HSE06, as a correction to r2SCAN+rVV10 run on (102)-oriented stannite Cu₂ZnGeS₄ surface in I4̄2m finished: surface ionisation energy calculated with HSE06 = 6.01 eV, E_vac − E_C (HSE06) = 4.15 eV